DFT results

Substitutional Gd on the Ag site in NbCu<sub>2</sub>AgSe<sub>4</sub> (P-42m) was studied in r²SCAN+rVV10 with HSE06 band edges, where its E<sub>ZPL</sub> (hole capture, initial charge 0) equals 1.32 eV, its reorganisation energy λ for hole capture by a centre of charge 0 equals 0.43 eV, its peak emission energy E<sub>em</sub> for hole capture at charge 0 (if radiative) equals 0.89 eV and its luminescence band width at 300 K for capture of a hole by the defect with charge 0 equals 0.35 eV.

Ca2RuRhSi2 (P-4m2) was studied in r2SCAN meta-GGA, where its imaginary part of the dielectric constant due to interband transitions at 3 eV equals 8.5 and its imaginary part of the dielectric constant due to interband transitions at 5 eV equals 6.5.

Within r2SCAN meta-GGA, Rb4RuH6 (R-3c) is found to have a non-SOC r2SCAN band gap of 0.71 eV.

Within r2SCAN meta-GGA, Ba4PtAg2 (C2/m) is found to have a formation energy per atom of -0.44 eV per atom.

Within r2SCAN meta-GGA, LiMgAlF6 (P321) is found to have a vibrational free energy at 50 K of 66 meV per atom, a vibrational free energy at 100 K of 65 meV per atom, a vibrational free energy at 200 K of 58 meV per atom, a vibrational free energy at 298 K of 44 meV per atom, a vibrational free energy at 600 K of -36 meV per atom and a vibrational free energy at 1000 K of -199 meV per atom.

Within r2SCAN meta-GGA, a dilute Mn solute in famatinite-type Cu<sub>3</sub>AsSe<sub>4</sub> (remark: it replaces As; with a chemical potential of -0.28 eV for the replaced atom) is found to have a ΔH<sub>sol</sub> (elemental solute reference) of -1.75 eV.

Nb<sub>3</sub>PdS<sub>6</sub> (R-3) was studied in r2SCAN meta-GGA, where its occupation n_4d per Pd atom equals 9.0, its occupied Pd 4d band centre relative to E<sub>F</sub> equals -3.12 eV, its occupation n_4d per Nb atom equals 4.0, its occupation n_3p per S atom equals 4.4 and its occupied S 3p band centre relative to E<sub>F</sub> equals -4.36 eV.

Within r2SCAN meta-GGA, Pd<sub>2</sub>Mo (Immm) is found to have a volume of 14.8 Å³ per atom.

Within r2SCAN meta-GGA, a neutral B vacancy in HfB12 (Fm-3m) (B-rich) is found to have an E<sub>f</sub> of 2.76 eV.

PtMo<sub>2</sub>B<sub>2</sub> (Immm) (keeping the Mo<sub>2</sub>CoB<sub>2</sub> lattice) was studied in DFT-LDA, where its density of states within about 0.2 eV of the Fermi energy equals 0.377 states/eV per atom.

AlPdAg<sub>2</sub>F<sub>6</sub> (P-1) was studied in r2SCAN meta-GGA, where its max. atomic-sphere spin moment m<sub>s</sub> equals 0.81 μ_B.

The (010) surface of Hf3TiO8 (P-1) (ending in 2 O over 2 O and 2 Hf) was studied in r2SCAN meta-GGA, where its energy of occupied surface states above the valence band maximum equals 0.21 eV and its mean tensile surface stress (τ<sub>11</sub> + τ<sub>22</sub>)/2 equals 2.7 N/m.

Al<sub>2</sub>MgSi<sub>6</sub>O<sub>16</sub> (P1) was studied in r2SCAN meta-GGA, where its electron effective mass m<sub>e</sub>* at 30° to [101] equals 0.54 mₑ, its electron effective mass m<sub>e</sub>* at 20° to [1−1−1] equals 0.56 mₑ and its electron effective mass m<sub>e</sub>* at 18° to [01−1] equals 0.58 mₑ.

Al<sub>2</sub>Zn<sub>4</sub>Y<sub>3</sub> (C2/m) was studied in r2SCAN meta-GGA, where its energy width ΔE of the hyperbolic window equals 0.00 eV and its avg. Im ε<sub>inter</sub> for λ from 800 to 2500 nm equals 29.

Within r2SCAN meta-GGA, Hf2PtCu (P21/m) is found to have an absorption cross section per particle volume (C<sub>abs</sub>/V) for a small sphere immersed in water, 400 to 700 nm of 18 μm²/μm³ and an absorption cross section per particle volume (C<sub>abs</sub>/V) for a small sphere immersed in water, 700 to 1350 nm of 4.9 μm²/μm³.

AgTeO<sub>3</sub> (P2<sub>1</sub>/m) was studied in r2SCAN meta-GGA, where its electronic contribution to the dielectric constant equals 5.02, its lowest optical phonon frequency ω<sub>opt</sub>(Γ) equals 16 cm^-1 and its highest phonon frequency at Γ with the non-analytical term correction equals 771 cm^-1.